According to r2SCAN meta-GGA, Sn incorporated on the Ge sublattice paired with P incorporated on the Si sublattice in zinc-blende Si0.5Ge0.5 (ordered alloy structure) (remark: P_Si–Sn_Ge(+1) can rearrange into a lower defect) has a ΔE relative to the closest pair (lowest found, q = +1, d = 4.6 Å) of 0.21 eV.

At the r2SCAN meta-GGA level, Cl on Te's site next to Ga on Cd's site in zinc-blende CdTe in F-43m shows a ΔE relative to the closest pair (lowest found, q = +2, d = 5.44 Å) of -0.26 eV.

At the r2SCAN meta-GGA level, Cl on Te's site next to a vacancy of Zn in ZnTe in F-43m shows a ΔE relative to the closest pair (lowest found, q = -1, d = 5.07 Å) of 0.50 eV.

At the r2SCAN meta-GGA level, Si incorporated on the Ga sublattice paired with C incorporated on the As sublattice in CuAu-I ordered In0.5Ga0.5As (ordered alloy structure) (remark: C_As–Si_Ga(0) can rearrange into a lower defect) shows a ΔE relative to the closest pair (lowest found, q = 0, d = 4.84 Å) of 0.25 eV and a ΔE relative to the closest pair (lowest found, q = 0, d = 5.01 Å) of 0.25 eV.

At the r2SCAN meta-GGA level, Sc on Zr's site next to Y on Zr's site in monoclinic ZrO2 in P21/c shows a ΔE relative to the closest pair (lowest found, q = -2, d = 4.56 Å) of -0.02 eV.

According to r2SCAN meta-GGA, Al on Si's site next to C on Si's site in diamond cubic Si in Fd-3m has a ΔE relative to the closest pair (lowest found, q = -1, d = 3.85 Å) of 0.66 eV, a ΔE relative to the closest pair (lowest found, q = -1, d = 4.52 Å) of 0.76 eV and a ΔE relative to the closest pair (lowest found, q = -1, d = 5.45 Å) of 0.73 eV.

According to r2SCAN meta-GGA, P incorporated on the C sublattice paired with Ga incorporated on the Si sublattice in 4H-silicon carbide has a ΔE relative to the closest pair (lowest found, q = 0, d = 3.61 Å) of 0.11 eV.

According to r2SCAN meta-GGA, C incorporated on the N sublattice paired with Al incorporated on the Ga sublattice in GaN (gallium nitride) has a ΔE relative to the closest pair (lowest found, q = -1, d = 3.23 Å) of -0.25 eV, a ΔE relative to the closest pair (lowest found, q = -1, d = 3.73 Å) of -0.27 eV, a ΔE relative to the closest pair (lowest found, q = -1, d = 3.74 Å) of -0.27 eV and a ΔE relative to the closest pair (lowest found, q = -1, d = 4.54 Å) of -0.29 eV.

According to r2SCAN meta-GGA, Sn incorporated on the In sublattice paired with Si incorporated on the In sublattice in InP (indium phosphide) has a ΔE relative to the closest pair (lowest found, q = +2, d = 5.91 Å) of -0.12 eV.